| Crystal | Symmetry | Theory | Result |
|---|---|---|---|
| Ta5ZrCN2 | P3m1, no. 156 | PET-OMat-S (machine-learned potential) | lowest optical phonon at the zone centre (negative if imaginary) 45.20 cm⁻¹ |
| NaCoHfS3 | P21/m, no. 11 | DFT (r2SCAN) | mean spins with what they induce (Co) 2 μB |
| orthorhombic zirconium(IV) nitride | - | DFT (r2SCAN) | mean electron mass 1.60 electron masses |
| TaNb3In | C2/m, no. 12 | DFT (r2SCAN) | width of hyperbolic range 0.00 eV; mean interband ε2 from 800 to 2500 nm 53 |